formula  symmetry  method  remark  result
rhombohedral Hf2Nb5  R-3m  r2SCAN+rVV10  -  volume of the conventional unit cell (hexagonal axes, 21 atoms) 396.4 Å³
rhombohedral CrN5Zr4  R-3m  r2SCAN  -  volume of the unit cell (hexagonal axes, 30 atoms) 342.7 Å³
monoclinic Al3AsInSb3  Cm  PBEsol  -  unit cell volume 458.5 Å³; number of formula units Z 2
cubic CoNi  Pm-3m  PBEsol  -  cell volume (2 atoms) 21.10 Å³
monoclinic BCa2Co2Si  C2/m  PET-OMat-S (machine-learned potential)  -  cell volume (12 atoms) 216.1 Å³; volume per atom 18.01 Å³
orthorhombic Ge2HgO7Tl  Imma  r2SCAN  -  unit cell volume (Z = 4) 494.1 Å³
cubic C3NTi4  Pm-3m  r2SCAN  -  cell volume (Z = 1) 79.82 Å³
monoclinic GeMoSi7W3  Pm  PBEsol  -  cell volume 163.0 Å³; number of formula units Z 1
rhombohedral Ag2O6SiTe  R3  LDA  -  conventional cell volume (hexagonal axes) 354.5 Å³; number of formula units Z 3
1T-platinum disulphide  -  MACE-MPA-0 (a learned potential that was trained on PBE), at its own relaxed structure and not DFT's  -  cell volume (Z = 1) 62.13 Å³; volume per atom 20.71 Å³
hexagonal Co3SiU2  P63/mmc  r2SCAN  doubtful  unit cell volume 168.6 Å³; number of atoms in the cell 12
cubic Al16Hf6Rh7  Fm-3m  PBEsol  -  volume of the conventional unit cell (Z = 4) 1808 Å³
monoclinic Ag2BiO4Sb  C2  r2SCAN  doubtful: two programs disagree under PBEsol  unit cell volume 274.9 Å³; number of atoms in the cell 16
monoclinic Ca3O16Sc8Th  Pm  r2SCAN  -  unit cell volume 334.9 Å³; number of atoms in the cell 28
tetragonal Hf2MoN4Si  P4mm  PBE  -  volume of the conventional unit cell 87.77 Å³; number of atoms in the cell 8
trigonal HgNi6O7  P-3m1  r2SCAN+U  -  cell volume (14 atoms) 141.1 Å³; volume per atom 10.08 Å³